First-principles data

r²SCAN+rVV10 predicts that trigonal Lu3H4Br2 (space group No. 164) has a conventional cell volume (9 atoms) of 141.3 Å³ and a volume per atom of 15.70 Å³.
MS-PBEl predicts that tetragonal CoMoTi2 (space group No. 123) has a conventional cell volume of 58.25 Å³ and a number of atoms in the cell of 4.